Computed values

Be6TiGe2O12 (#2) by r²SCAN -> conventional cell volume (42 atoms) 402.8 Å³
Hf4WO11 (#5) by HSE -> conventional cell volume 477.8 Å³, number of atoms in the cell 32, volume per atom 14.93 Å³
Hg2Zn3Se4Te (#160) by r2SCANh -> conventional cell volume (hexagonal axes) 792.7 Å³, number of formula units Z 3, volume per atom 26.42 Å³
Y2Ni2Sn (Immm) by GGA-PBEsol -> conventional cell volume 192.6 Å³, number of atoms in the cell 10
Co2PtPd (#123) by EAM (force field) -> conventional cell volume (8 atoms) 104.1 Å³, volume per atom 13.01 Å³
K2NaH3F6 (#12) by LDA -> conventional cell volume 332.1 Å³, number of atoms in the cell 24, volume per atom 13.84 Å³
Hg4Ti2Te3S (#164) by r²SCAN -> conventional cell volume 1077 Å³, number of formula units Z 4
thiodithiazyl dichloride (N2S3Cl2) (#4) by r2SCAN+D4 -> conventional cell volume 315.8 Å³, number of atoms in the cell 14, volume per atom 22.56 Å³